First-principles data

Formula & Space group & Method & E$_{f}$ [eV atom⁻¹] \\
\hline
LaPdGa3 & Cmcm & DFT (r2SCAN) & -0.82 \\